{"compound": "ScNiRuAl", "space_group": "#47", "system": "99Ru Mössbauer spectroscopy", "method": "DFT (r2SCAN)", "Ru isomer shift δ (vs. Ru metal) [mm/s]": -0.30, "electric quadrupole interaction parameter eQV_zz for ruthenium [mm/s]": 0.67, "electric field gradient V_zz at Ru [×10²¹ V/m²]": 8.69, "EFG asymmetry parameter η at the Ru site": 0.22}
{"compound": "MgCo₃Ru₃P₄", "space_group": "#187", "system": "99Ru Mössbauer spectroscopy", "method": "DFT (r2SCAN)", "Ru isomer shift δ (vs. Ru metal) [mm/s]": -0.43, "electric quadrupole interaction parameter eQV_zz for ruthenium [mm/s]": 0.55, "electric field gradient V_zz at Ru [×10²¹ V/m²]": 7.06, "EFG asymmetry parameter η at the Ru site": 0.61}